First-principles data

r2SCAN+rVV10 gives TlF$_{5}$ (space group Cm, #8) an energy above the ground-state hull of 87 meV/atom, an atomisation energy per atom of 2.45 eV atom⁻¹, a crystallographic density D$_{x}$ of 6.07 g/cm^3 and a formation energy with SOC of -1.298 eV atom⁻¹.